Compound  Space group  Functional  Result
I6 Mn1 Na2 Sn1  R3  r²SCAN+U+rVV10 shifted to the HSE06 gap  direct absorption edge (α = 1 μm⁻¹) 3.08 eV; theoretical absorption edge offset above E_g 0.15 eV; direct absorption edge (α = 10 μm⁻¹) 3.22 eV; direct optical absorption coefficient α at λ = 589 nm 0.00 per μm; ideal PCE at 0.5 μm absorber thickness (direct transitions only) 3.7 %
YAu2  I4/mmm  PBEsol+SOC  electron-phonon coupling parameter λ_ep 0.22; partial λ of the lowest three phonon branches relative to λ_tot 47 %; critical temperature for superconductivity 0.00 K; superconducting Tc from anisotropic theory 0.00 K; γ (with electron-phonon mass enhancement) 3.1 mJ/(K² mol of formula units); electronic density of states N(E_F) for both spin directions 0.36 per eV per atom